Calculated properties

When a dilute solid solution of copper in TiTc2 [I4/mmm, No. 139] is calculated with r2SCAN meta-GGA, the solution energy of Cu relative to its pure element is 0.28 eV, the enthalpy of dissolution per Cu atom at saturation is 0.28 eV, the relaxation volume of the Cu solute is -3.7 Å^3 and the enthalpy of solution at saturation relative to that from the pure element is 0.00 eV.